At the r2SCAN meta-GGA level, tetragonal AgTeSe2 [No. 107] shows a states at the Fermi level of 0.30 per eV per atom.

According to r2SCAN meta-GGA, Pd5In [P-62m] has a states at the Fermi level of 0.68 per eV per atom.

According to r2SCAN meta-GGA, Ti2AuSn [P4/mmm] has a states at the Fermi level of 0.33 per eV per atom.

At the r2SCAN meta-GGA level, rhombohedral Hf3N2 [No. 160] shows a states at the Fermi level of 0.48 per eV per atom.

At the r2SCAN meta-GGA level, orthorhombic Ti5Ru6As [No. 71] shows a states at the Fermi level of 0.24 per eV per atom.

At the r2SCAN+rVV10 level, Rb3Sc2PaTe6 [C2/m] shows a states at the Fermi level of 0.64 per eV per atom.

At the r2SCAN meta-GGA level, KPt6AgB2 [P6/mmm] shows a states at the Fermi level of 0.32 per eV per atom.

According to r2SCAN meta-GGA, Sr2Pt4Ge3As [P-4m2] has a states at the Fermi level of 0.42 per eV per atom.

At the r2SCAN meta-GGA level, tetragonal LaZrIr2Zn [No. 119] shows a states at the Fermi level of 0.49 per eV per atom.

According to r2SCAN meta-GGA, monoclinic La3Rh2Ga4 [No. 12] has a states at the Fermi level of 0.72 per eV per atom.

According to r2SCAN meta-GGA, tetragonal TaMnPt2 [No. 123] has a states at the Fermi level of 0.27 per eV per atom.

According to r2SCAN meta-GGA, orthorhombic Sc2Ni3Si2 [No. 55] has a states at the Fermi level of 0.30 per eV per atom.

According to r2SCAN meta-GGA, orthorhombic CaNi5Ga2 [No. 71] has a states at the Fermi level of 0.41 per eV per atom.

At the r2SCAN meta-GGA level, triclinic Sc3CoPt [No. 2] shows a states at the Fermi level of 0.64 per eV per atom.

According to r2SCAN meta-GGA, orthorhombic Mg2Ni2In [No. 71] has a states at the Fermi level of 0.43 per eV per atom.

According to r2SCAN meta-GGA, monoclinic IrAuIn3 [No. 3] has a states at the Fermi level of 0.33 per eV per atom.